Simulation summary

formula  space group  system  method  result
Cu<sub>2</sub>Zn<sub>0.5</sub>Fe<sub>0.5</sub>GeSe<sub>4</sub>  I-42m  configurationally random alloy  DFT-r2SCAN  mean nearest-neighbour Zn–Se distance 2.47 Å; mean nearest-neighbour Fe–Se distance 2.44 Å
Cu<sub>2</sub>ZnSi<sub>0.5</sub>Ge<sub>0.5</sub>Te<sub>4</sub>  I-42m  configurationally random alloy  r²SCAN+rVV10  mean nearest-neighbour Si–Te distance 2.56 Å; mean nearest-neighbour Ge–Te distance 2.63 Å
Cd<sub>x</sub>V<sub>1−x</sub>S (x = 0.75)  P6<sub>3</sub>mc  configurationally random alloy  r²SCAN+rVV10  mean nearest-neighbour Cd–S distance 2.54 Å; mean nearest-neighbour V–S distance 2.40 Å
Ni0.625Mg0.375TiO3  R-3  random alloy  r²SCAN+U  mean nearest-neighbour Ni–O distance 2.08 Å; mean nearest-neighbour Mg–O distance 2.09 Å
MgTe<sub>1−x</sub>Se<sub>x</sub> (x = 0.625)  P6<sub>3</sub>mc  configurationally random alloy  r²SCAN+rVV10  mean nearest-neighbour Mg–Te distance 2.76 Å; mean nearest-neighbour Mg–Se distance 2.59 Å
Mg<sub>x</sub>Mn<sub>1−x</sub>Te (x = 0.625)  P6<sub>3</sub>mc  configurationally random alloy  r²SCAN+rVV10  mean nearest-neighbour Mg–Te distance 2.79 Å; mean nearest-neighbour Mn–Te distance 2.73 Å
V<sub>1−x</sub>Fe<sub>x</sub> (x = 0.5)  Im-3m  configurationally random alloy  DFT-r2SCAN  mean nearest-neighbour V–V distance 2.54 Å; mean nearest-neighbour V–Fe distance 2.51 Å; mean nearest-neighbour Fe–Fe distance 2.51 Å
BP<sub>1−x</sub>As<sub>x</sub> (x = 0.508)  F-43m  configurationally random alloy  DFT-r2SCAN  mean nearest-neighbour B–P distance 1.98 Å; mean nearest-neighbour B–As distance 2.06 Å
Al<sub>x</sub>B<sub>1−x</sub>N (x = 0.933)  P6<sub>3</sub>mc  configurationally random alloy  DFT-r2SCAN  mean nearest-neighbour Al–N distance 1.89 Å; mean nearest-neighbour B–N distance 1.67 Å
Lu<sub>2</sub>Ti<sub>0.2</sub>Sn<sub>1.8</sub>O<sub>7</sub>  Fd-3m  configurationally random alloy  DFT-r2SCAN  mean nearest-neighbour Ti–O distance 1.96 Å; mean nearest-neighbour Sn–O distance 2.04 Å
ZnSnAsP  I-42d  configurationally random alloy  r²SCAN+rVV10  mean nearest-neighbour Zn–As distance 2.45 Å; mean nearest-neighbour Zn–P distance 2.37 Å; mean nearest-neighbour Sn–As distance 2.60 Å; mean nearest-neighbour Sn–P distance 2.53 Å
Zr<sub>x</sub>Hf<sub>1−x</sub>O<sub>2</sub> (x = 0.375)  P2<sub>1</sub>/c  configurationally random alloy  DFT-r2SCAN  mean nearest-neighbour Zr–O distance 2.16 Å; mean nearest-neighbour Hf–O distance 2.15 Å